Crystal & Symmetry & Case & Functional & Result \\
\hline
Sr2CaP2 (strontium calcium phosphide) & Cmc2_1, #36 & - & r2SCAN+rVV10 & κ_L along a at 300 K (BTE, r2SCAN) 2.34 W/(m·K); phonon thermal conductivity along b at 300 K from r²SCAN Boltzmann transport calculations 1.74 W/(m·K); lattice thermal conductivity κ_L in the c direction at 300 K from the phonon BTE with the r2SCAN functional 1.79 W/(m·K); Λ at κ_cum/κ_L = 0.5 (r2SCAN phonon BTE, 300 K) 40.5 nm; r2SCAN-BTE orientationally averaged lattice thermal conductivity at 300 K in the isotopically pure limit 1.96 W/(m·K); 4-phonon to total scattering rate ratio for heat-carrying modes (phonon BTE, r2SCAN, 300 K) 5.0 % \\
RbV(HPO3)2 & Cmc21 & - & r2SCAN+U & electron band mass 4.20 m₀ \\
Nb2O5(100)–Ni(001) interface & - & - & r2SCAN+rVV10 & equilibrium interfacial distance d_0 1.68 angstrom \\
Tl2GeO3 & Cmc21 & - & r2SCAN+rVV10 & rms displacement u_rms of O along [100] at T = 298 K 0.141 angstrom; square root of the b-axis mean-square displacement of O at 298 K 0.141 angstrom; root mean square atomic displacement (O, ∥ c, 298 K) 0.119 angstrom \\
Pt5Si (platinum silicide) & C2/m, #12 & - & r2SCAN meta-GGA & Im ε_inter at ħω = 0.5 eV 106; Im ε_inter at ħω = 0.75 eV 77; Im ε_inter at ħω = 1 eV 56; Im ε_inter at ħω = 1.25 eV 37; Im ε_inter at ħω = 1.5 eV 32; Im ε_inter at ħω = 2 eV 23 \\
C28H16Cu2F8N2O10 & P-1 & - & HSE06 hybrid DFT & calculated electronic band gap of a single layer 3.93 eV \\
Na2BaPuBr8 (sodium barium plutonium bromide) & P2/m, #10 & - & r2SCAN+rVV10 & spontaneous magnetization 0.11 T \\
C13H9BrF3N & P2_1/m, #11 & - & r2SCAN+rVV10 & minimum carbon–hydrogen bond distance d_min 1.08 angstrom; minimum carbon–nitrogen bond distance d_min 1.31 angstrom; minimum carbon–fluorine bond distance d_min 1.34 angstrom; shortest C–C distance 1.37 angstrom; minimum carbon–bromine bond distance d_min 1.89 angstrom \\
Y5B (yttrium boride) & R-3m, #166 & - & HSE06 hybrid DFT & lowest ω_opt(Γ) (< 0 if imaginary) -212.0 cm^-1 \\
C4H12N2NiO6S2 & P2_1/c, #14 & - & r2SCAN+rVV10 & E_f -0.63 eV atom⁻¹ \\
Tl2PdI2Br4 & C2/m & - & r2SCAN+rVV10 & electron effective mass perpendicular to the bc plane 0.23 m₀; conduction-band effective mass along b 0.95 m₀; electron effective mass along c 1.4 m₀ \\
intermetallic La2Ni2In & P4/mbm, #127 & inner-shell 3d electrons of La atoms, reference: fcc lanthanum, in space group 225 & r2SCAN meta-GGA & initial-state contribution to the core-level shift -0.74 eV \\